Formula; Space group; Method; Result
Mg3RuPd2InGe2; Amm2; SOGGA; "unit cell volume (18 atoms) 295.7 Å³; volume per atom 16.43 Å³"
Sc6ZnHgN2; R32, no. 155; GGA-PBEsol; "unit cell volume (hexagonal axes) 499.6 Å³; number of formula units Z 3"
Sc2GaN3; P-3m1, no. 164; SevenNet-0 (machine-learned potential); "unit cell volume 130.2 Å³; number of formula units Z 2"
Li2O (lithia); Pn-3m, no. 224; vdW-DF-C09; "unit cell volume 74.59 Å³; number of atoms in the cell 6"
BaCaAg3; Cmcm, no. 63; r²SCAN; unit cell volume (20 atoms) 571.2 Å³
HgCdSTe; R3m, no. 160; SG4; "unit cell volume (hexagonal axes) 355.6 Å³; number of formula units Z 3; volume per atom 29.63 Å³"
BaZnGa3; I4mm, no. 107; r²SCAN; "unit cell volume 220.9 Å³; number of formula units Z 2"
AlB2-type scandium diboride; -; r²SCAN; "unit cell volume 30.15 Å³; number of atoms in the cell 3"
In2AlGaAs3Sb; Pm, no. 6; MACE-MPA-0 (machine-learned potential); "unit cell volume 224.4 Å³; number of atoms in the cell 8; volume per atom 28.05 Å³"
Ba3ZrHf2O9; P-3m1, no. 164; MACE-MPA-0 (machine-learned potential); unit cell volume (15 atoms) 225.8 Å³
Ta4MoWCo10; Fmmm, no. 69; GGA-PBEsol; unit cell volume (64 atoms) 791.1 Å³
Nd2Mn4Al3; Cmce, no. 64; GGA-PBE; unit cell volume (36 atoms) 665.6 Å³